Computed values

GaN (gallium(III) nitride), vacancy–carbon defect pair (V_Ga–C_N) by DFT-HSE06 (remark: C_N–v_Ga(+2) can rearrange into a lower defect; C_N–v_Ga can rearrange into a lower defect) => net spin moment (charge +2) 0 μB
cubic InP (100)/tetragonal CdSnAs2 (100), coincidence cell 3 by DFT-HSE06 (remark: not checked against measurements) => valence offset (film less substrate) -0.48 eV, conduction offset (film less substrate) 0.72 eV
SrCF (C2/m), hydrogen interstitial by DD-RSH-CAM => transition level above valence band (+1/-1) 4.67 eV, transition level below conduction band (+1/-1) 2.40 eV
R32 Ni3Se2(01-12) on R-3m LaSb5O12(10-14) by r2SCAN+rVV10 with HSE06 band edges (remark: this method failed a lab check: a barrier's change between two metals on one substrate) => electron barrier 1.71 eV, hole barrier 3.00 eV
RbAmO2 (P6_3/mmc) by DFT-r2SCAN => states at the Fermi level per eV per atom of its element (Am 6d) 0.002, states at the Fermi level per eV per atom of its element (Am 5f) 0.45, states at the Fermi level per eV per atom of its element (O 2p) 0.045
LaMgFeSnO6 (Pc) by r2SCAN+U => quadrupole coupling size (La) 75.8 MHz, highest NQR line (La) 16.1 MHz, field gradient Vzz (Fe) 2.25 ×10²¹ V/m², field gradient's asymmetry (Fe) 0.21, field gradient Vzz (Sn) 2.75 ×10²¹ V/m², field gradient's asymmetry (Sn) 0.43
Na2BaSnTe4 (I-42m) by r2SCAN+rVV10 => volume 33.4 Å³ per atom
La2Ir2Cu (Immm) by DFT-r2SCAN => resistivity rise at 300 K 0.34 % per K, resistivity at 77 K 9.5 μΩ cm, resistivity of 8nm wire along best of three axes at 300 K 40 μΩ cm, current weighted mean free path at 300 K 4.2 nm, Drude lifetime at 300 K 7.0 fs, electronic thermal conductivity by Wiedemann Franz at 300 K 17 W/(m K)
GeRu2O7 (C222_1) by r2SCAN+rVV10 => formation energy -1.32 eV per atom
Na10CaSi12 (I-43m) by DFT-r2SCAN => volume 22.7 Å³ per atom
La2Zn (I4/mmm) by DFT-r2SCAN => magnetisation 0.12 T, spin polarisation at Fermi level 6 %
WMo3Te2Se6 (P-6m2) by r2SCAN+rVV10 => electron mass (in the ab plane) 0.51 m_e
SrLaMo2O8 (I-4) by r2SCAN+U and HSE06 => elastic constant (C11) 162 GPa, elastic constant (C12) 96.6 GPa, elastic constant (C13) 56.4 GPa, elastic constant (C33) 125 GPa, elastic constant (C44) 35.2 GPa, elastic constant (C66) 50.4 GPa
CaBiO2Br (P2_1/m) by DFT-r2SCAN => electrons per atom (filled shells, Bi 6s) 1.7, band centre from the valence band top (filled shells, Bi 6s) -8.14 eV, electrons per atom (filled shells, Bi 6p) 1.5, band centre from the valence band top (filled shells, Bi 6p) -3.06 eV, electrons per atom (filled shells, O 2p) 5.1, band centre from the valence band top (filled shells, O 2p) -2.00 eV
TiGeF6 (Fm-3m) by r2SCAN+U => energy above hull 61 meV/atom, density 2.83 g/cm³
monolayer MoSeS stacked on monolayer MoxW1−xS2 (x = 0.75) by r2SCAN+rVV10 with HSE06 band edges => electron barrier from the lower sheet into the upper -0.257 eV
YNi2Zn3 (P6/mmm), strontium incorporated on the yttrium sublattice, site fraction 1/6 by DFT-HSE06 => substitution energy 1.30 eV
As2SeS2 (P21/c) by r2SCAN+rVV10 => mean on site force constant (As) 162 N/m, mean on site force constant (Se) 113 N/m, mean on site force constant (S) 126 N/m
Cu2ZnO3 (Pmmn) by DFT-r2SCAN => mean phonon frequency (Cu) 212 cm-1, mean phonon frequency (Zn) 164 cm-1, mean phonon frequency (O) 407 cm-1
VPt8 (I4/mmm) by DFT-r2SCAN => resistivity times mean free path along worst axis 8.10 ×10⁻¹⁶ Ω m²
CsZnMoF6 (Imma) by r2SCAN+U => site moments (Mo) 1.73 μB
Li2LaBiS4 (P2/m) by DFT-HSE06 => calculated band gap 2.38 eV
PbNbO3 (Pm-3m) by DFT (LDA) => bulk modulus 211 GPa
Sc2InAlN4 (Pm) by DFT (LDA) (remark: doubtful) => hole mass (harmonic mean over directions) 1.060 m_e